TiOF2 (C2221) | r²SCAN+rVV10 and r²SCAN | single-crystal elastic constant C44: 32.9 GPa | single-crystal elastic constant C55: 87.0 GPa | single-crystal elastic constant C66: 21.9 GPa
BaPd(SO4)2 (C2/m, #12) | r²SCAN | single-crystal elastic constant C44: 24.1 GPa | single-crystal elastic constant C55: 14.9 GPa | single-crystal elastic constant C66: 8.9 GPa | single-crystal elastic constant C15: 3.5 GPa | single-crystal elastic constant C25: -10.5 GPa | single-crystal elastic constant C35: -11.3 GPa
FeC2O4·2H2O (C2/c, #15) | r²SCAN+U+rVV10 | single-crystal elastic constant C46: -1.6 GPa
Y2Cu6Ga (P-3m1, #164) | r²SCAN | single-crystal elastic constant C11: 146 GPa | single-crystal elastic constant C12: 71.4 GPa | single-crystal elastic constant C13: 92.3 GPa | single-crystal elastic constant C33: 151 GPa | single-crystal elastic constant C44: 37.1 GPa | single-crystal elastic constant C14: 22.9 GPa
TaNb2W5 (I4/mmm, #139) | r²SCAN | single-crystal elastic constant C11: 396 GPa | single-crystal elastic constant C12: 223 GPa | single-crystal elastic constant C13: 180 GPa | single-crystal elastic constant C33: 441 GPa | single-crystal elastic constant C44: 88.8 GPa | single-crystal elastic constant C66: 130 GPa
Ca2Zr3O8 (C2/m) | r²SCAN | single-crystal elastic constant C11: 172 GPa | single-crystal elastic constant C12: 61.3 GPa | single-crystal elastic constant C13: 81.3 GPa | single-crystal elastic constant C22: 258 GPa | single-crystal elastic constant C23: 107 GPa | single-crystal elastic constant C33: 207 GPa
CsIn(HPO4)2 (P-1, #2) | r²SCAN | single-crystal elastic constant C45: -2.3 GPa | single-crystal elastic constant C46: 1.5 GPa | single-crystal elastic constant C56: 4.9 GPa
MnPdTeO6 (P-31c, #163) | r²SCAN+U | single-crystal elastic constant C11: 291 GPa | single-crystal elastic constant C12: 125 GPa | single-crystal elastic constant C13: 76.1 GPa | single-crystal elastic constant C33: 139 GPa | single-crystal elastic constant C44: 49.9 GPa | single-crystal elastic constant C15: -6.8 GPa